Simulation summary

Within r2SCAN with spin–orbit coupling, Ag$_2$Ca$_3$F$_8$ in P2/m, monoclinic is found to have a spin-splitting energy ΔE (VB) of 0.00 meV, a spin-splitting parameter α of the valence band of 0.00 eV Å, a SOC-induced conduction-band spin splitting of 0.00 meV and a SOC-induced spin-splitting parameter α (conduction band) of 0.00 eV Å.

C$_{15}$H$_{18}$O$_3$S in P2$_1$, monoclinic was studied in r2SCAN with spin–orbit coupling, where its spin-splitting energy ΔE (VB) equals 0.00 meV and its SOC-induced conduction-band spin splitting equals 0.00 meV.

Within r2SCAN with spin–orbit coupling, PtTeICl in P2$_1$/m, monoclinic is found to have a spin-splitting energy ΔE (VB) of 0.00 meV, a spin-splitting parameter α of the valence band of 0.00 eV Å, a SOC-induced conduction-band spin splitting of 0.00 meV and a SOC-induced spin-splitting parameter α (conduction band) of 0.00 eV Å.

LiNaSeO$_4$ in I-4, tetragonal was studied in r2SCAN with spin–orbit coupling, where its spin-splitting energy ΔE (VB) equals 0.00 meV and its SOC-induced conduction-band spin splitting equals 0.00 meV.